formula  space group  method  remark  result
Mg3BeZn2S6  Cm  GGA-PBEsol  -  density 2.818 g/cm³; mean distance to the nearest neighbour 2.281 Å; lattice constant a 14.22 Å; lattice constant b 3.812 Å; lattice constant c 9.108 Å; β of the conventional cell 104.9 °
amorphous Al0.55Zr0.29Si0.16O1.21N0.34  -  r2SCAN+rVV10  a learned potential made the glass  density 3.897 g/cm³; Young's modulus 148.916 GPa; mean coordination of the cations 4.925; mean bond length 1.928 Å; formation energy -2.836 eV/atom
In3Ba9N2  P-3m1  r2SCAN meta-GGA  -  density 4.95 g/cm³
amorphous Al0.62Hf0.38O1.4N0.19  -  r2SCAN+rVV10  a learned potential made the glass  density 6.135 g/cm³; Young's modulus 158.580 GPa; mean coordination of the cations 5.188; mean bond length 1.951 Å; formation energy -3.157 eV/atom
amorphous Al2O3–B2O3–Y2O3 (47 mol% Al2O3, 31 mol% B2O3, 22 mol% Y2O3)  -  r2SCAN+rVV10  a learned potential made the glass  density 3.355 g/cm³; Young's modulus 100.063 GPa; mean coordination of the cations 4.542; mean bond length 1.881 Å; formation energy -3.178 eV/atom
BeGeW2Te6  P-1  r2SCAN+rVV10  -  density 7.40 g/cm³; energy above competing phases 38 meV/atom; cohesive energy 4.11 eV/atom; states at Fermi level 0.08 per eV per atom
SnNa2H6  Fm-3m  r2SCAN meta-GGA  -  density 2.582 g/cm³; mean distance to the nearest neighbour 2.050 Å; lattice constant a 7.602 Å; mean distance from the Na site to its 12 nearest neighbours 2.688 Å
Nb4TaSr2O9  P4/mmm  r2SCAN meta-GGA  -  density 6.98 g/cm³; energy above competing phases 8 meV/atom; cohesive energy 6.75 eV/atom; states at Fermi level 0.14 per eV per atom
GaB2NP2  P3m1  r2SCAN meta-GGA  -  density 3.932 g/cm³; mean distance to the nearest neighbour 1.834 Å; lattice constant a 3.205 Å; lattice constant c 7.940 Å; mean distance from the P site to its first shell of neighbours 1.971 Å
amorphous Zr73N27 (at.%)  -  r2SCAN meta-GGA  a learned potential made the glass  density 6.407 g/cm³; mean coordination 10.807; mean bond length 2.943 Å; formation energy -0.843 eV/atom
Mo2Si  P-3m1  r2SCAN meta-GGA  -  density 8.362 g/cm³; mean distance to the nearest neighbour 2.635 Å; lattice constant a 4.310 Å; lattice constant c 2.716 Å; mean distance from the Si site to its 14 nearest neighbours 2.837 Å
Pt5S4  P21/c  r2SCAN+rVV10  -  density 12.21 g/cm³; energy above competing phases 52 meV/atom; cohesive energy 5.18 eV/atom; states at Fermi level 0.32 per eV per atom
amorphous Ta61Co22Al9Si8  -  r2SCAN meta-GGA  a learned potential made the glass; some cells are partly ordered  density 13.4 g/cm³
amorphous Ge11As19Se70 (at.%)  -  r2SCAN+rVV10  a learned potential made the glass  density 4.260 g/cm³; Young's modulus 13.316 GPa; mean coordination 2.410; mean bond length 2.398 Å; formation energy -0.075 eV/atom
CuPtLa2As2O2  P-4m2  r2SCAN meta-GGA  -  density 8.11 g/cm³
amorphous TiO2–SiO2 (86 mol% TiO2, 14 mol% SiO2)  -  r2SCAN+rVV10  a learned potential made the glass  density 3.664 g/cm³; Young's modulus 112 GPa; mean coordination of the cations 5.33; mean bond length 1.908 Å; formation energy -3.22 eV/atom